Computed values

lithium praseodymium titanium oxide LiPrTiO$_4$ (P4/nmm); r²SCAN shifted to the HSE06 gap (remark: 4f levels left out); energy at which direct absorption first reaches 1 per micrometre: 4.37 eV; computed absorption threshold measured from the band-gap energy: 0.32 eV; energy at which direct absorption first reaches 10 per micrometre: 5.31 eV; α at 589 nm (direct transitions only): 0.00 per μm; ideal PCE at 0.5 μm absorber thickness (direct transitions only): 0.0 %
beta-Sr$_2$GeN$_2$, valence-band holes; HSE06 + spin-orbit coupling; maximum PF/τ at 300 K: 3.4 ×10¹⁰ W/(m K² s); maximum PF/τ at 600 K: 8.1 ×10¹⁰ W/(m K² s); maximum PF/τ at 900 K: 15 ×10¹⁰ W/(m K² s)
intermetallic Ca$_3$AuSn$_3$Bi$_2$ (P$\bar{6}$2m); r²SCAN+rVV10; plasma frequency ω$_p$: 4.51 eV; RMS Fermi velocity: 6.88 ×10⁵ m/s; ρλ: 17.8 ×10⁻¹⁶ Ω m²; lowest Drude plasma frequency: 3.50 eV; maximum plasma frequency: 4.94 eV; product of bulk resistivity and mean free path (ρ$_{0λ}$) along the optimal axis: 14.9 ×10⁻¹⁶ Ω m²
ZnInMoO4 (Imma); r²SCAN+U; volume per atom: 12.4 Å³/atom
MgAg2Zn2 (C2/m); DFT-r2SCAN; spectral width of the hyperbolic regime: 0.00 eV; average interband ε₂ between 800 and 2500 nm: 32
Ag2GaAlO4 (P21/m); DFT-r2SCAN; net magnetic moment μ: 0.00 μB per atom
potassium ytterbium magnesium arsenide K$_2$YbMgAs$_2$ (P$\bar{4}$m2); r²SCAN+rVV10; absolute value of eQV_zz/h at the magnesium nucleus: 4.69 MHz; max. NQR freq. (Mg): 1.41 MHz; EFG tensor eigenvalue V$_{zz}$ for As: -11.7 ×10²¹ V/m²; asymmetry parameter of the electric field gradient at As: 0.66; absolute value of eQV_zz/h at the arsenic nucleus: 87.9 MHz; max. NQR freq. (As): 47.0 MHz
Ta3Rh (Pm-3n); DFT-r2SCAN; volumetric mass density: 15.76 g/cm^3; average nearest-neighbor distance ⟨d$_{NN}$⟩: 2.648 angstrom; lattice parameter a: 5.144 angstrom; average distance from the Ta site to its 14 nearest neighbors: 2.989 angstrom
uranium vanadium nitride UVN$_2$ (Pnma); DFT-r2SCAN; mean Bader charge on uranium atoms: 1.97 e; mean Bader charge on vanadium atoms: 1.38 e; mean Bader charge on nitrogen atoms: -1.68 e
iron titanium oxide Fe$_3$TiO$_6$ (P1); r²SCAN+U shifted to the HSE06 gap; zero-frequency electronic refractive index: 2.48; electronic contribution to the dielectric constant: 6.15; refractive index at 589 nm: 2.33; long-wavelength Δn: 0.262; birefringence value (Δn) at λ = 589 nm: 0.514; energy at which direct absorption first reaches 1 per micrometre: 1.52 eV
Ba2NiPdO5 (Cmc21); r²SCAN+U; transport spin polarisation: -11 %
yttrium scandium nitride Y$_2$ScN$_3$ (P$\bar{3}$m1), valence-band holes; r²SCAN + spin-orbit coupling (remark: The undoped crystal's own electrons and holes change the coefficient by 10 μV/K or more up to 10¹⁹ per cm³ at 600 K and up to 10¹⁹ at 900 K, and the second set's often at heavier doping and lower temperature too. Those values, of which some even have their sign reversed, hang on the gap, and on giving electrons and holes the same relaxation time. r2SCAN usually makes a gap too narrow. HSE06 gives these bands a gap of 0.98 eV); maximum PF/τ at 300 K: 10 ×10¹⁰ W/(m K² s); maximum PF/τ at 600 K: 32 ×10¹⁰ W/(m K² s); maximum PF/τ at 900 K: 66 ×10¹⁰ W/(m K² s)
Ca5In2P6 (Pbam); DFT-HSE06; computed minimum direct band gap: 1.18 eV; computed E$_g$ (with SOC): 1.18 eV
cubic La$_2$O$_3$(110)/trigonal CaMg$_2$As$_2$(0001) interface; r²SCAN+rVV10; work of separation W$_{sep}$: 1.14 J m-2; minimum distance across the interface d$_{min}$: 1.96 angstrom; interface dipole: -2.04 eV
palladium bismuth telluride Pd$_3$Bi$_2$Te$_2$ (C2/m); r²SCAN+rVV10; formation energy per atom: -0.32 eV/atom
C28H16Cu2F8N2O10 (P-1); r²SCAN+rVV10; average atomic basin volume of nitrogen from Bader analysis: 12.5 Å^3; average atomic basin volume of hydrogen from Bader analysis: 5.0 Å^3; average atomic basin volume of copper from Bader analysis: 11.1 Å^3; average atomic basin volume of carbon from Bader analysis: 8.5 Å^3; average atomic basin volume of oxygen from Bader analysis: 15.5 Å^3; average atomic basin volume of fluorine from Bader analysis: 14.7 Å^3
FePt3Cd2 (P4/mmm); SOGGA; net magnetic moment μ: 0.59 μB per atom
titanium tin oxide Ti$_7$Sn$_3$O$_{20}$ (Cmmm), point defect Co$_{\mathrm{Sn}}$; r²SCAN, against HSE06's band edges; donor level below the CBM: 2.64 eV; acceptor level above the VBM: 1.11 eV; deepest defect level measured from the nearest band edge: 1.49 eV
intermetallic CoPt$_8$ (I4/mmm), biaxial ε$_∥$ = +1.5%, (001) plane; MEAM (force field) (remark: without LO-TO splitting); highest optical phonon frequency at Γ: 178 1/cm
copper magnesium indium telluride CuMgInTe$_3$ (Cm); DFT-r2SCAN; n (E ∥ b): 2.884; refractive index for light polarized at θ = 89° from z and φ = 180° from x: 2.906; refractive index for light polarized at θ = 1° from z and φ = 0° from x: 2.934
lanthanum manganese phosphide LaMn$_4$P$_{12}$ (Im$\bar{3}$); DFT-r2SCAN; ratio of absorption cross-section to particle volume for a small sphere suspended in water at wavelengths of 400 to 700 nm: 6.4 μm²/μm³; ratio of absorption cross-section to particle volume for a small sphere suspended in water at wavelengths of 700 to 1350 nm: 4.2 μm²/μm³
intermetallic CaLaPd$_4$Ga$_2$, thin film exposing the (11$\bar{2}$0) face, ≈9-Å-thick layer; DFT-PBEsol; density of states within about 0.2 eV of the Fermi energy: 0.561 states/eV per atom
Y6Co2Ga (Immm); DFT-r2SCAN; volume per atom: 24.9 Å³/atom
C$_{16}$H$_{12}$ClNO$_2$S (Cc); r²SCAN+rVV10; electron effective mass along [010]: 9.1 m_0; m$_e$*[001]: 18 m_0